First-principles data

When P as a dilute alloying solute in tetragonal Nb3B2 (No. 127) is calculated with r²SCAN (remark: it replaces B), the ΔH_soln (at solute saturation) is 0.80 eV and the ΔV is 6.4 Å³ per solute atom.

We ran r²SCAN on Te as a dilute alloying solute in WC-type NbN (remark: it replaces Nb) and found that its ΔH_soln (at solute saturation) is 5.31 eV and its ΔV is 6.1 Å³ per solute atom.

When Si as a dilute alloying solute in monoclinic V3Se4 (No. 12) is calculated with r²SCAN (remark: it replaces V), the ΔH_soln (at solute saturation) is 0.81 eV and the ΔV is 4.3 Å³ per solute atom.

When Ba as a dilute alloying solute in CuAu-type NiPt is calculated with r²SCAN (remark: it replaces Ni), the ΔH_soln (at solute saturation) is 5.43 eV and the ΔV is 22.6 Å³ per solute atom.

When Co as a dilute alloying solute in cubic perovskite SrNbO3 (No. 221) is calculated with r²SCAN (remark: it replaces Nb), the ΔH_soln (at solute saturation) is 1.87 eV, the ΔV is -3.6 Å³ per solute atom and the μ_solute is 2.2 Bohr magnetons.

We ran r²SCAN on a dilute As solute in Y3Cu4Ge4 (Immm) (remark: it replaces Ge) and found that its ΔH_soln (at solute saturation) is 0.63 eV and its ΔV is -0.6 Å³ per solute atom.

When a dilute B_Ge center in tetragonal CaAg2Ge2 (No. 139) is calculated with r²SCAN, the ΔH_soln (at solute saturation) is 1.85 eV and the ΔV is -15.4 Å³ per solute atom.

When a dilute B_Ge center in orthorhombic BaRu2Ge2 (No. 70) is calculated with r²SCAN, the ΔH_soln (at solute saturation) is 0.73 eV and the ΔV is -13.6 Å³ per solute atom.

We ran r²SCAN on Mg as a dilute alloying solute in tetragonal Sr2CoScAsO3 (No. 129) (remark: it replaces Sc) and found that its ΔH_soln (at solute saturation) is 0.19 eV and its ΔV is -1.0 Å³ per solute atom.

We ran r²SCAN on Si as a dilute alloying solute in hexagonal Zr3Al3C5 (No. 194) (remark: it replaces Al) and found that its ΔH_soln (at solute saturation) is 0.47 eV and its ΔV is -2.2 Å³ per solute atom.

When a dilute Hf solute in V5Si3 (P63/mcm) is calculated with r²SCAN (remark: it replaces V), the ΔH_soln (at solute saturation) is 0.45 eV and the ΔV is 6.8 Å³ per solute atom.

We ran r²SCAN on a dilute Sn solute in La5Ru3Al2 (I213) (remark: it replaces Al) and found that its ΔH_soln (at solute saturation) is 0.41 eV and its ΔV is 7.0 Å³ per solute atom.